crystal	symmetry	system	method	remark	result	experimental value
Ga3In2N4Sb	R3m	-	DFT (r2SCAN)	-	frequency of the lowest Γ-point optical mode (negative values denote imaginary frequencies) 30.06 1/cm	-
ZrBa2Li2S5	C2/m	+1% biaxial strain in the (001) plane, other dimensions held	DFT (r2SCAN)	-	frequency of the lowest Γ-point optical mode (negative values denote imaginary frequencies) -27.56 1/cm; ⟨ε∞⟩ 5.298; n_avg (long-wavelength limit, mean over directions) 2.302	-
AlInBAs3	Pmn21	-	DFT (r2SCAN)	-	frequency of the lowest Γ-point optical mode (negative values denote imaginary frequencies) 51.84 1/cm; Tr(κL)/3 at room temperature 16.17 W/m·K; orientation-averaged phonon thermal conductivity at room temperature for isotopically pure material 16.24 W/m·K	-
Ti3Co2Ga	P4/mmm	-	DFT-PBEsol	-	frequency of the lowest Γ-point optical mode (negative values denote imaginary frequencies) 89.77 1/cm	-
AgMgRhH6	F-43m	-	DFT-PBEsol	-	frequency of the lowest Γ-point optical mode (negative values denote imaginary frequencies) -320.5 1/cm; ⟨ε∞⟩ 6.368; n_avg (long-wavelength limit, mean over directions) 2.523; birefringence (ne − no) 0.000	-
trigonal Se	P3121	+2% uniaxial strain along [0001]	rVV10	-	frequency of the lowest Γ-point optical mode (negative values denote imaginary frequencies) 112.1 1/cm; Tr(κL)/3 at room temperature 2.803 W/m·K; phonon thermal conductivity κph in the plane normal to c at room temperature 1.643 W/m·K; lattice thermal conductivity in the c direction at room temperature 5.123 W/m·K; orientation-averaged phonon thermal conductivity at room temperature for isotopically pure material 2.868 W/m·K	unstrained Se (A8, P3121): thermal conductivity 4.52 W/(m K) (along c); unstrained Se (gray (trigonal), P3121): thermal conductivity 1.31 W/(m K) (in the basal plane, 298 K); unstrained Se (hexagonal, P3121): thermal conductivity 0.02 W/(cm K) (300 K)
TiPbSr2O6	P4mm	-	MACE-MPA-0 (machine-learned potential)	doubtful: it relaxed to a cell whose proportions differ from the given one's by over 8%	frequency of the lowest Γ-point optical mode (negative values denote imaginary frequencies) 46.88 1/cm	-
TiZrSe3Te	P3m1	-	r2SCAN+rVV10	-	frequency of the lowest Γ-point optical mode (negative values denote imaginary frequencies) 26.50 1/cm	-
MgPdSr	P-6m2	-	DFT-PBEsol	-	frequency of the lowest Γ-point optical mode (negative values denote imaginary frequencies) 71.23 1/cm	-
NiPt2Fe	P4/mmm	-	hybrid DFT (HSE06)	-	frequency of the lowest Γ-point optical mode (negative values denote imaginary frequencies) 103.8 1/cm	-
MgHfZrAg	P4mm	-	DFT-PBEsol	-	frequency of the lowest Γ-point optical mode (negative values denote imaginary frequencies) 97.40 1/cm	-
orthorhombic barium disilicide	-	-2% uniaxial strain along [010]	DFT (r2SCAN)	-	frequency of the lowest Γ-point optical mode (negative values denote imaginary frequencies) 54.54 1/cm	-
BaO	P63mc	-	DFT (LDA)	-	frequency of the lowest Γ-point optical mode (negative values denote imaginary frequencies) 42.28 1/cm; ⟨ε∞⟩ 4.075; n_avg (long-wavelength limit, mean over directions) 2.019; birefringence (ne − no) 0.051	BaO (rock-salt, Fm-3m): refractive index 1.98 (at 589 nm); BaO (rocksalt, Fm-3m): electronic permittivity 3.83
In7N2P4As	R3m	-	PET-MAD-S 1.6 (machine-learned potential)	-	frequency of the lowest Γ-point optical mode (negative values denote imaginary frequencies) 28.96 1/cm	-
wolframite-type ScNbO4	P2/c	-	DFT-PBEsol	-	frequency of the lowest Γ-point optical mode (negative values denote imaginary frequencies) 136.4 1/cm; ⟨ε∞⟩ 5.471; n_avg (long-wavelength limit, mean over directions) 2.339	-
SnBr4	P-43m	-	r2SCAN+D3(BJ)	-	frequency of the lowest Γ-point optical mode (negative values denote imaginary frequencies) 51.12 1/cm	-
hexagonal WSi2	P6222	+0.5% uniaxial strain along [1-100]	DFT (r2SCAN)	-	frequency of the lowest Γ-point optical mode (negative values denote imaginary frequencies) 160.9 1/cm	-
MnCo2Sn	Fm-3m	+1.12% shear strain between [110] and [001]	DFT-PBEsol	-	frequency of the lowest Γ-point optical mode (negative values denote imaginary frequencies) 205.9 1/cm	-
MgCd5S6	Cm	-	DFT (r2SCAN)	-	frequency of the lowest Γ-point optical mode (negative values denote imaginary frequencies) 43.77 1/cm; ⟨ε∞⟩ 5.116; n_avg (long-wavelength limit, mean over directions) 2.262	-
AlCuCOCl4	P-1	+1% uniaxial strain along [100]	PET-OMat-S+D3(BJ) (machine-learned potential)	-	frequency of the lowest Γ-point optical mode (negative values denote imaginary frequencies) 35.03 1/cm	-
WRuO5	I4mm	-	DFT-PBEsol	-	frequency of the lowest Γ-point optical mode (negative values denote imaginary frequencies) -154.4 1/cm	-
AlPdTi	P63/mmc	-	EAM (force field)	-	frequency of the lowest Γ-point optical mode (negative values denote imaginary frequencies) -31.53 1/cm	-
Al3Cu2Ba	P6/mmm	-	PET-OMAD-S (machine-learned potential)	-	frequency of the lowest Γ-point optical mode (negative values denote imaginary frequencies) 102.1 1/cm	-
CuHfSc2	P4/mmm	+0.5% uniaxial strain along [001]	BEEF-vdW	-	frequency of the lowest Γ-point optical mode (negative values denote imaginary frequencies) 103.2 1/cm	-
Mg3BN3	P4/mmm	-	DFT-PBEsol	-	frequency of the lowest Γ-point optical mode (negative values denote imaginary frequencies) 151.9 1/cm	-
In6NP2As3	P3m1	-2% biaxial strain in the (0001) plane	DFT (r2SCAN)	-	frequency of the lowest Γ-point optical mode (negative values denote imaginary frequencies) 28.44 1/cm	-
Ni2VSi2	I4/mmm	-	DFT-PBEsol	-	frequency of the lowest Γ-point optical mode (negative values denote imaginary frequencies) 158.6 1/cm	-
SnHfO4	Cmmm	-	DFT-PBEsol	-	frequency of the lowest Γ-point optical mode (negative values denote imaginary frequencies) 119.2 1/cm; Tr(κL)/3 at room temperature 30.58 W/m·K; orientation-averaged phonon thermal conductivity at room temperature for isotopically pure material 31.13 W/m·K	-
GaInCu2Se2S2	Fmm2	-2.25% uniaxial strain along [010], other dimensions held	SevenNet-0 (machine-learned potential)	-	frequency of the lowest Γ-point optical mode (negative values denote imaginary frequencies) 54.18 1/cm	-
CdPSeS2	C2/m	-	r2SCAN+D3(BJ)	-	frequency of the lowest Γ-point optical mode (negative values denote imaginary frequencies) 26.13 1/cm	-
CdZn4Te5	R3m	-	DFT-PBEsol	-	frequency of the lowest Γ-point optical mode (negative values denote imaginary frequencies) 25.86 1/cm	-
Tl2CuAgTe4	I-4	-	DFT (r2SCAN)	-	frequency of the lowest Γ-point optical mode (negative values denote imaginary frequencies) 33.27 1/cm; Tr(κL)/3 at room temperature 2.475 W/m·K; phonon thermal conductivity κph in the plane normal to c at room temperature 2.511 W/m·K; lattice thermal conductivity in the c direction at room temperature 2.403 W/m·K; orientation-averaged phonon thermal conductivity at room temperature for isotopically pure material 2.483 W/m·K	-